First-principles data

Q: What does HSE06+SOC give for an AlGaN (Al content 12.5%)/AlGaN (Al content 50%) heterostructure on a (0001) Al₀.₄₃₇₅Ga₀.₅₆₂₅N substrate (remark: this method failed a lab check: barrier for holes)?
A: The hole barrier from the first layer into the second is 0.318 eV.

Q: What does DFT-r2SCAN give for RhZr₂Sc (Immm, orthorhombic)?
A: The absorption of a small sphere in water (400 to 700 nm) is 16 μm²/μm³ and the absorption of a small sphere in water (700 to 1350 nm) is 4.8 μm²/μm³.

Q: What does DFT-r2SCAN give for RhCr₂N (P6̄m2, hexagonal)?
A: The mean Bader basin volume (Cr) is 9.2 Å³, the mean Bader basin volume (Rh) is 17.0 Å³ and the mean Bader basin volume (N) is 9.3 Å³.

Task: estimate the DFT-r2SCAN result for La₄As₂O₃S₆ (Iba2, orthorhombic).
Answer: shear modulus 24.0 GPa, Young's modulus 61.5 GPa, Poisson ratio 0.28, density 4.58 g/cm³, hydrostatic bulk modulus 45.6 GPa and universal anisotropy index 0.82

Task: estimate the DFT-r2SCAN result for monoclinic gallium(III) sulfide.
Answer: electrons per atom (filled shells, Ga 4s) 1.0, band centre from the valence band top (filled shells, Ga 4s) -7.59 eV, electrons per atom (filled shells, Ga 4p) 1.7, electrons per atom (filled shells, S 3p) 4.6 and band centre from the valence band top (filled shells, S 3p) -2.61 eV

Task: estimate the r²SCAN+rVV10 result for AgRhS2 (R3m).
Answer: net magnetic moment 0.00 μB per atom

Q: What does r²SCAN with HSE06's shift give for non-crystalline 51.5La₂O₃-48.5ZrO₂ (mol%) (remark: a learned potential made the glass)?
A: The calculated Tauc gap is 5.106 eV and the refractive index at 633 nm is 2.090.

Task: estimate the DFT-r2SCAN result for InSc₂RbS₄ (P6̄m2, hexagonal).
Answer: formation energy -1.75 eV per atom